DFT results

r2SCAN predicts that Sc6AsP4Bi (C2/m) has a ⟨dNN⟩ (Sc site, 6-fold coordination) of 2.738 Å.
r2SCAN gives ScAgSe2 (P2/m, monoclinic) a ⟨dNN⟩ (Sc site, 6-fold coordination) of 2.720 Å.